{"compound": "CaLa2B10O19", "space_group": "C2", "method": "HSE", "computed Eg [eV]": 7.6, "lab value": "band gap 8.3 eV"}